formula  space group  case  theory  result
kieserite-type MgSeO$_{4}$·H$_{2}$O  -  holes  HSE06 with spin–orbit coupling  Seebeck coefficient at room temperature and a carrier concentration of 1e+18 cm⁻³ 651 uV/K; Seebeck coefficient at room temperature and a carrier concentration of 1e+19 cm⁻³ 453 uV/K; Seebeck coefficient at room temperature and a carrier concentration of 1e+20 cm⁻³ 262 uV/K; Seebeck coefficient at room temperature and a carrier concentration of 1e+21 cm⁻³ 113 uV/K
Fe$_{3}$Zn$_{2}$  P$\bar{1}$  -  r2SCAN  single-crystal elastic constant C44 97.8 GPa; single-crystal elastic constant C55 75.0 GPa; single-crystal elastic constant C66 94.6 GPa; single-crystal elastic constant C14 17.6 GPa; single-crystal elastic constant C15 38.1 GPa; single-crystal elastic constant C16 -32.0 GPa
AlAs$_{2}$In$_{5}$Sb$_{4}$  P3m1  +1% biaxial strain in the (0001) plane  r²SCAN+SOC  ΔE vs. the undeformed cell 1.940 meV per atom; mean in-plane stress σ$_{∥}$ (positive = tensile) 0.963 GPa
F$_{6}$InSbV  P3  +1% biaxial strain in the (0001) plane  LDA  max. atomic spin moment m$_{s}$ 2.975 Bohr magnetons
SbTi$_{6}$V  Amm2  -  r2SCAN  maximum ρλ over the transport axes 58.5 ×10⁻¹⁶ Ω m²
HfMoSnTe$_{6}$  P3  -  r²SCAN+rVV10  total magnetic moment per atom 0.00 μB/atom
CdFrNaS$_{2}$  I$\bar{4}$m2  -  r²SCAN+rVV10  energy separation ΔE to the next valence band 0.07 eV
AuBa$_{2}$Ga$_{3}$  Fmmm  -  r2SCAN  unscreened Drude plasma energy 3.41 eV; minimum Drude plasma frequency over polarization directions 1.76 eV; lowest-energy plasmon 9.87 eV; plasmonic quality factor −ε$_{1}$/ε$_{2}$ at 633 nm 0.52; solar absorptance α$_{s}$ (opaque) 47 %; daylight transmission at 10 nm thickness 49 %